{"compound": "UCu2Ba2S5", "space_group": "C2/m", "method": "r2SCAN", "hole effective mass along the b axis [m0]": 0.81, "hole effective mass at 2 degrees from the crystallographic a direction [m0]": 6.6}